DFT results

Compound & Symmetry & Case & Method & Result \\
\hline
MnYSi & Pnma & - & DFT-r2SCAN & magnetization μ_0M (r2SCAN) 0.00 T \\
Zn4Cu6VTa & I4/mmm & 20 GPa & DFT-PBEsol & atomic volume 11.4 Å³/atom \\